Simulation summary

r2SCAN+U run on MnNaRb2O4 (P2_1/m) finished: heat capacity at 50 K and constant volume = 54.4 J/(mol K), heat capacity at 100 K and constant volume = 100.8 J/(mol K), heat capacity at 200 K and constant volume = 144.0 J/(mol K), heat capacity at 298 K and constant volume = 164.0 J/(mol K), heat capacity at 600 K and constant volume = 187.2 J/(mol K), heat capacity at 1000 K and constant volume = 195.2 J/(mol K)
r2SCAN run on ordered Sr0.5Ca0.5Si (Pmc2_1) finished: formation energy relative to the convex hull = 25 meV per atom, E_coh per atom = 3.86 eV per atom, total density of states (TDOS) at EF = 0.30 per eV per atom, unrenormalized Sommerfeld coefficient γ0 = 1.40 mJ/(mol K²), ρ_calc = 2.97 g/cm³
r2SCAN run on LiMg3Zn (Cmcm) finished: formation energy relative to the convex hull = 13 meV per atom, E_coh per atom = 1.74 eV per atom, total density of states (TDOS) at EF = 0.23 per eV per atom, unrenormalized Sommerfeld coefficient γ0 = 2.70 mJ/(mol K²), ρ_calc = 2.57 g/cm³
PBEsol+DMFT run on InGa3TiSb5 (R3m), on the lattice of InGa3AlSb5 finished: Sommerfeld coefficient γ = 37.92 mJ/(mol K²)
r2SCAN run on ZnCuV2 (Pmma) finished: formation energy relative to the convex hull = 5 meV per atom, E_coh per atom = 3.73 eV per atom, total density of states (TDOS) at EF = 0.55 per eV per atom, unrenormalized Sommerfeld coefficient γ0 = 5.16 mJ/(mol K²), ρ_calc = 7.45 g/cm³
PBEsol+DMFT run on CoIr6Ru5 (Immm) finished: Sommerfeld coefficient γ = 36.95 mJ/(mol K²)
r2SCAN+rVV10 run on SnIn4AgSe8 (R3m) finished: formation energy relative to the convex hull = 26 meV per atom, E_coh per atom = 3.34 eV per atom, total density of states (TDOS) at EF = 0.18 per eV per atom, unrenormalized Sommerfeld coefficient γ0 = 6.0 mJ/(mol K²), ρ_calc = 5.90 g/cm³, energy of formation including the spin-orbit interaction = -0.561 eV per atom
self-consistent phonons (a learned potential corrected by r2SCAN+U+rVV10, on DFT's structure as the potential relaxed it when warm) run on Cu9Si12CO32F6 (P-1), temperature: 300 finished: phonon entropy at 300 K by SCPH using a machine-learned potential corrected to r2SCAN+U = 972 J/(mol K), anharmonicity measure σ without zero-point motion at 300 K from SCPH with an r2SCAN+U-corrected potential = 0.23
r2SCAN run on InMg3Sr (P2_1/m) finished: formation energy relative to the convex hull = 61 meV per atom, E_coh per atom = 2.06 eV per atom, total density of states (TDOS) at EF = 0.46 per eV per atom, unrenormalized Sommerfeld coefficient γ0 = 5.45 mJ/(mol K²), ρ_calc = 3.20 g/cm³
PBEsol+DMFT run on Mo2Si (I4/mcm) finished: Sommerfeld coefficient γ = 5.568 mJ/(mol K²)
r2SCAN run on dimolybdenum nitride (Mo2N) (I4_1/amd) finished: formation energy relative to the convex hull = 44 meV per atom, E_coh per atom = 5.67 eV per atom, total density of states (TDOS) at EF = 0.67 per eV per atom, unrenormalized Sommerfeld coefficient γ0 = 4.74 mJ/(mol K²), ρ_calc = 9.54 g/cm³ [expt.: density 9.3 g/cm³ (β, tetragonal)]
r2SCAN run on In14Co7Zr9 (Fm-3m) finished: heat capacity at 50 K and constant volume = 264 J/(mol K), heat capacity at 100 K and constant volume = 531 J/(mol K), heat capacity at 200 K and constant volume = 681 J/(mol K), heat capacity at 298 K and constant volume = 717 J/(mol K), heat capacity at 600 K and constant volume = 741 J/(mol K), heat capacity at 1000 K and constant volume = 744 J/(mol K)
PBEsol+DMFT run on Ni3PdCu (Cmcm) finished: Sommerfeld coefficient γ = 80.85 mJ/(mol K²)
PET-OMAD-S (machine-learned potential) run on ordered InP0.6As0.4 (Imm2) finished: lowest ω_opt(Γ) (< 0 if imaginary) = 47.01 1/cm, average linear CTE at 300 K = 4.058 ppm/°C, macroscopic Grüneisen parameter at 300 K = 0.505, constant-pressure heat capacity at 300 K = 46.28 J/(mol K), entropy at 298.15 K = 70.56 J/(mol K)
PBEsol+DMFT run on (10-10) Al3FeZr3Si2 surface (P-62m), 17.1 Å thick film finished: Sommerfeld coefficient γ = 14.508 mJ/(mol K²)
r2SCAN run on half-Heusler PtScSb finished: vibrational entropy S_vib at T = 50 K = 10.8 J/(mol K), vibrational entropy S_vib at T = 100 K = 35.7 J/(mol K), vibrational entropy S_vib at T = 200 K = 76.5 J/(mol K), vibrational entropy S_vib at T = 298 K = 104.1 J/(mol K), vibrational entropy S_vib at T = 600 K = 154.8 J/(mol K), vibrational entropy S_vib at T = 1000 K = 192.6 J/(mol K)